DFT (r2SCAN) run on Ti7PtC5 in Cm, near configuration finished: minimum Pt–Pt separation = 3.277 Å